{"compound": "Pt3InSb2", "space_group": "Cmcm", "method": "DFT-r2SCAN", "Drude plasma frequency [eV]": 5.22, "rms Fermi velocity ⟨v_F²⟩^(1/2) [×10⁵ m/s]": 7.82, "ρλ [×10⁻¹⁶ Ω m²]": 15.1, "min. plasma freq. [eV]": 4.87, "maximum plasma frequency [eV]": 5.56, "ρ_0λ along the best axis [×10⁻¹⁶ Ω m²]": 12.7}
{"compound": "Sc3RuGa3Si2", "space_group": "P-62m", "method": "DFT-r2SCAN", "Drude plasma frequency [eV]": 2.49, "rms Fermi velocity ⟨v_F²⟩^(1/2) [×10⁵ m/s]": 4.13, "ρλ [×10⁻¹⁶ Ω m²]": 33.6, "min. plasma freq. [eV]": 2.27, "maximum plasma frequency [eV]": 2.88, "ρ_0λ along the best axis [×10⁻¹⁶ Ω m²]": 25.0}
{"compound": "Mo2RhPt6", "space_group": "C2/m, #12", "method": "DFT-r2SCAN", "Drude plasma frequency [eV]": 3.51, "rms Fermi velocity ⟨v_F²⟩^(1/2) [×10⁵ m/s]": 3.06, "ρλ [×10⁻¹⁶ Ω m²]": 13.8, "min. plasma freq. [eV]": 2.94, "maximum plasma frequency [eV]": 4.30, "ρ_0λ along the best axis [×10⁻¹⁶ Ω m²]": 9.98}
{"compound": "Sc2TiNi2", "space_group": "P4/mbm, #127", "method": "DFT-r2SCAN", "Drude plasma frequency [eV]": 2.93, "rms Fermi velocity ⟨v_F²⟩^(1/2) [×10⁵ m/s]": 2.33, "ρλ [×10⁻¹⁶ Ω m²]": 15.0}
{"compound": "Sc3Au2In", "space_group": "P4/mmm, #123", "method": "DFT-r2SCAN", "Drude plasma frequency [eV]": 4.29, "rms Fermi velocity ⟨v_F²⟩^(1/2) [×10⁵ m/s]": 4.51, "ρλ [×10⁻¹⁶ Ω m²]": 13.3, "min. plasma freq. [eV]": 4.04, "maximum plasma frequency [eV]": 4.41, "ρ_0λ along the best axis [×10⁻¹⁶ Ω m²]": 13.1}
{"compound": "L12 Mn3Sb", "space_group": "Pm-3m, #221", "method": "DFT-r2SCAN", "Drude plasma frequency [eV]": 3.71, "rms Fermi velocity ⟨v_F²⟩^(1/2) [×10⁵ m/s]": 3.44, "ρλ [×10⁻¹⁶ Ω m²]": 13.8, "degree of transport spin polarisation [%]": -2}
{"compound": "Y3Au2Ge4", "space_group": "C2/m, #12", "method": "DFT-r2SCAN", "Drude plasma frequency [eV]": 3.11, "rms Fermi velocity ⟨v_F²⟩^(1/2) [×10⁵ m/s]": 4.43, "ρλ [×10⁻¹⁶ Ω m²]": 25.9, "min. plasma freq. [eV]": 2.65, "maximum plasma frequency [eV]": 3.69, "ρ_0λ along the best axis [×10⁻¹⁶ Ω m²]": 19.6}
{"compound": "YbNi3Ga2", "space_group": "P6/mmm, #191", "method": "DFT-r2SCAN", "Drude plasma frequency [eV]": 3.60, "rms Fermi velocity ⟨v_F²⟩^(1/2) [×10⁵ m/s]": 2.88, "ρλ [×10⁻¹⁶ Ω m²]": 15.5, "min. plasma freq. [eV]": 2.01, "maximum plasma frequency [eV]": 5.56, "ρ_0λ along the best axis [×10⁻¹⁶ Ω m²]": 7.10}
{"compound": "CaRu2B2", "space_group": "I4/mmm, #139", "method": "DFT-r2SCAN", "Drude plasma frequency [eV]": 2.64, "rms Fermi velocity ⟨v_F²⟩^(1/2) [×10⁵ m/s]": 3.43, "ρλ [×10⁻¹⁶ Ω m²]": 26.0, "min. plasma freq. [eV]": 1.39, "maximum plasma frequency [eV]": 3.09, "ρ_0λ along the best axis [×10⁻¹⁶ Ω m²]": 19.9}
{"compound": "V2Pd8Cu", "space_group": "Immm, #71", "method": "DFT-r2SCAN", "Drude plasma frequency [eV]": 1.68, "rms Fermi velocity ⟨v_F²⟩^(1/2) [×10⁵ m/s]": 1.80, "ρλ [×10⁻¹⁶ Ω m²]": 34.6, "min. plasma freq. [eV]": 1.57, "maximum plasma frequency [eV]": 1.84, "ρ_0λ along the best axis [×10⁻¹⁶ Ω m²]": 28.9}
{"compound": "BiPdIn2S6", "space_group": "P21/m, #11", "method": "r2SCAN+rVV10", "Drude plasma frequency [eV]": 1.29, "rms Fermi velocity ⟨v_F²⟩^(1/2) [×10⁵ m/s]": 4.21, "ρλ [×10⁻¹⁶ Ω m²]": 124, "min. plasma freq. [eV]": 0.07, "maximum plasma frequency [eV]": 2.23, "ρ_0λ along the best axis [×10⁻¹⁶ Ω m²]": 41.6}
{"compound": "ordered LaIn1.5Ga0.5", "space_group": "Fmmm, #69", "method": "DFT-r2SCAN", "Drude plasma frequency [eV]": 3.45, "rms Fermi velocity ⟨v_F²⟩^(1/2) [×10⁵ m/s]": 5.30, "ρλ [×10⁻¹⁶ Ω m²]": 23.1, "min. plasma freq. [eV]": 2.86, "maximum plasma frequency [eV]": 3.82, "ρ_0λ along the best axis [×10⁻¹⁶ Ω m²]": 19.2}